{"formula": "Zr2NiN", "sg": "#63", "xc": "r2SCAN", "magnetic moment [μB/formula unit]": 0.00}
{"formula": "Co2NiGa", "sg": "#123", "xc": "rVV10+SOC", "remark": "other calculations of this phase find no net moment", "magnetic moment [μB/formula unit]": 2.87}
{"formula": "Pd7Pt2Pb", "sg": "Cmmm", "xc": "PBE", "magnetic moment [μB/formula unit]": 0.00}
{"formula": "Ba2UCuO6", "sg": "I4/m", "xc": "PBEsol", "remark": "other calculations of this phase find no net moment", "magnetic moment [μB/formula unit]": 1.00}
{"formula": "LiCl2", "sg": "#136", "xc": "r2SCAN+rVV10", "magnetic moment [μB/formula unit]": 1.00}
{"formula": "SrMg2MnH8", "sg": "P-3m1", "xc": "r2SCAN", "magnetic moment [μB/formula unit]": 0.00}
{"formula": "PdNi5", "sg": "#189", "xc": "HLE17", "remark": "another spin order may be lower", "magnetic moment [μB/formula unit]": 3.34}
{"formula": "antiperovskite Sm3InN", "xc": "r2SCAN", "remark": "4f moments left out", "magnetic moment [μB/formula unit]": 0.00}